At the PBEsol on HSE06 bands with spin–orbit coupling level, conduction electrons in polar orthorhombic HfO2 (space group Pca2_1, orthorhombic) shows an a-axis conductivity mass at 300 K of 2.8 m0, a 300 K effective mass for conductivity in the b direction of 2.8 m0 and an inertial (conductivity) effective mass parallel to c at 300 K of 1.4 m0.